1. monoclinic KCaGeSe3 (Cm): PBE ΔH_f -1.16 eV/atom